Calculated properties

PBEsol gives SrGaInS4 (space group P4/nbm) a volume of the unit cell of 333.2 Å³, a number of atoms in the cell of 14 and a volume per atom of 23.80 Å³.

PBE predicts that nickeline (nickel arsenide) has a volume of the conventional unit cell (Z = 2) of 58.20 Å³.

PBEsol gives B31 nickel monosilicide a unit-cell volume of 94.45 Å³ and a number of formula units Z of 4.

r2SCAN predicts that SrCaInGa (space group F-43m, no. 216) has a volume of the unit cell (16 atoms) of 462.9 Å³ and a volume per atom of 28.93 Å³.

r2SCANh gives CuNbN2 (space group R-3m, no. 166) a conventional cell volume (hexagonal axes) of 148.0 Å³ and a number of atoms in the cell of 12.

r2SCAN gives YGaAl (space group P-6m2) a unit cell volume of 64.17 Å³, a number of atoms in the cell of 3 and a volume per atom of 21.39 Å³.

r2SCAN predicts that Mn4FeCo7Si4 (space group P-43m) has a unit-cell volume (16 atoms) of 173.6 Å³ and a volume per atom of 10.85 Å³.

r2SCAN gives CaLa2BSn (space group C2/m, no. 12) a volume of the unit cell of 289.5 Å³ and a number of atoms in the cell of 10.

r2SCAN+rVV10 predicts that K2CrU2Se6 (space group C2/m, no. 12) has a cell volume (22 atoms) of 655.2 Å³.

PBE predicts that 4H-Ge (space group P63/mmc) has a unit-cell volume of 190.9 Å³ and a number of atoms in the cell of 8.

SCAN gives BaSr3H4As4 (space group Imm2, no. 44) a volume of the unit cell of 590.1 Å³ and a number of formula units Z of 2.

SevenNet-l3i5 (machine-learned potential) predicts that Mg2Zn2OF6 (space group Pmmn, no. 59) has a unit cell volume (Z = 2) of 245.3 Å³ and a volume per atom of 11.15 Å³.